DFT results

Sr2Ac6O11 [R-3m] was studied in r²SCAN, where its calculated least direct gap equals 4.23 eV.

Within HSE, Ca2SbO3(OH)3 [Cm] is found to have a calculated least direct gap of 5.25 eV and a calculated band gap with spin-orbit coupling of 5.13 eV.

Within HSE06+D3, LuBrF₂ [Pmmn] is found to have a calculated least direct gap of 5.61 eV, a density of 6.68 g/cm³ and an energy above competing phases of 109 meV/atom.

Within HSE, Li₂Hg₂Te₃ [I4̄m2] is found to have a calculated least direct gap of 0.89 eV.

Within HSE, Rb₂Zn₃O₄ [Ibam] is found to have a calculated least direct gap of 3.51 eV.

Within HSE, K2TiWO6 [R3m] is found to have a calculated least direct gap of 3.47 eV.

Within r²SCAN+rVV10, YBiCl₆ [Amm2] is found to have a calculated least direct gap of 3.50 eV.

HoOCl [P4/nmm] was studied in HSE (remark: 4f levels left out), where its calculated least direct gap equals 6.49 eV.